Computed values

F-43m BP(111)B on Cmcm BaPdS2(110) by r2SCAN+rVV10 => interface dipole 2.04 eV